First-principles data

Calculations on CaMn2Bi2 (P-3m1) with PBEsol+SOC (remark: not the ground state) yield a magnetic moment of 8.39 μB/formula unit.
Calculations on Ir2PtSrO6 (Cmmm) with r²SCAN yield a net moment of 0.00 μB/formula unit.
Calculations on AuTi3Sb5 (C2/m) with r2SCAN+rVV10 yield a magnetic moment of 0.00 μB per formula unit.
Calculations on Ni2NbBO6 (Pnma) with HSE06 yield a total spin moment per formula unit of 0.00 μB.
Calculations on Ir2BaAs2 (I4/mmm) with r2SCAN+rVV10 yield a magnetic moment per formula unit of 0.00 μB.
With PBEsol, we obtain for rutile-type ZrO2 a net magnetic moment of 0.00 μB per formula unit.
With HSE06, we obtain for Sc2Os3Co (R-3m) (remark: another spin order may be lower) a magnetic moment of 1.32 μB per formula unit.
With LDA, we obtain for beta-FeB (Pnma) a magnetic moment of 1.13 μB/formula unit.
Calculations on Mn3B4 (Immm) with PBE+D3 yield a net magnetic moment of 2.02 μB/formula unit.
With r2SCAN+rVV10, we obtain for ZnSi2Bi2 (I4_1/amd) a magnetic moment of 0.00 μB/formula unit.
Calculations on BeV20Si4C7 (Cmm2) with r²SCAN yield a total spin moment of 0.00 μB/formula unit.
With r2SCAN+rVV10, we obtain for FeBi2Te5 (P2/m) a M_tot per f.u. of 0.07 μ_B.